{"compound": "CrZn2Al", "space_group": "P4/mmm", "method": "r²SCAN", "reflection dip wavelength λ_dip [nm]": 570, "reflectivity at the bottom of the spectral dip [%]": 49}
{"compound": "Cu1 La2 Si3", "space_group": "Fmmm", "method": "r²SCAN", "reflection dip wavelength λ_dip [nm]": 480, "reflectivity at the bottom of the spectral dip [%]": 43}